Simulation summary

rVV10 predicts that Hf2PtSe3Te3 (Cm) (-3% uniaxial strain along [010]) has a lowest optical phonon at the zone centre (negative if imaginary) of 40.21 cm⁻¹.

r2SCAN+rVV10 gives Ba3AsS (P2_1/m) (remark: metallic, and in good metals electrons carry most of the heat) a bulk over shear modulus of 1.98, a longitudinal sound speed of 3.40 km/s, a transverse sound speed of 1.87 km/s, a mean sound speed of 2.08 km/s, a Debye temperature of 183 K and a minimum lattice thermal conductivity of 0.35 W/(m K).

r2SCAN gives ScSr2F7 (P2_1/c) a bulk over shear modulus of 2.04, a longitudinal sound speed of 5.44 km/s, a transverse sound speed of 2.97 km/s, a mean sound speed of 3.31 km/s, a Debye temperature of 413 K and a minimum lattice thermal conductivity of 1.1 W/(m K).

r2SCAN predicts that Cd3Tb (Cmcm) has an absorption of a small sphere in water (400 to 700 nm) of 20 μm²/μm³ and an absorption of a small sphere in water (700 to 1350 nm) of 5.1 μm²/μm³.

r2SCAN predicts that Ni5Co (P4/mmm) has a mean Bader charge (Co) of 0.16 e and a mean Bader charge (Ni) of -0.03 e.

evGW0@r2SCAN gives Ga4CdSe7 (C2/c) a calculated band gap of 1.1 eV.

r2SCAN+rVV10 with HSE06 band edges predicts that tetragonal LaOCl(001) deposited on tetragonal YPO4(110) has a valence offset (film less substrate) of 0.95 eV and a conduction offset (film less substrate) of -1.32 eV.

r2SCAN predicts that ZrScY2N4 (P2/m) (remark: metallic, and in good metals electrons carry most of the heat) has a bulk over shear modulus of 1.35, a longitudinal sound speed of 8.28 km/s, a transverse sound speed of 5.05 km/s, a mean sound speed of 5.58 km/s, a Debye temperature of 706 K and a minimum lattice thermal conductivity of 1.8 W/(m K).

r2SCAN+rVV10 gives C4H6CaN6O8P2 (P2_1/c) a vibrational free energy (50 K) of 166 meV/atom, a vibrational free energy (100 K) of 164 meV/atom, a vibrational free energy (200 K) of 157 meV/atom, a vibrational free energy (298 K) of 146 meV/atom, a vibrational free energy (600 K) of 88 meV/atom and a vibrational free energy (1000 K) of -30 meV/atom.

r2SCAN+rVV10 with HSE06 band edges gives a substitutional magnesium impurity at the aluminum site in Al2K3As3 (P2_1/m) (remark: further charges may be stable) an emission width at 300 K (electron capture at charge 0) of 0.34 eV.

PET-OMat-S (machine-learned potential) gives Cd2Ge2AsP3 (C2) ([100] axis strained uniaxially by -1%) a lowest optical phonon at the zone centre (negative if imaginary) of 56.20 cm⁻¹.

HSE06 predicts that Cr2FeBaO8 (C2/m) has an electronic permittivity of 5.09, a refractive index of 2.26, a birefringence of 0.868, a reflectance below the gap of 0.149 and an electronic polarisability of 25.1 Å³ per formula unit.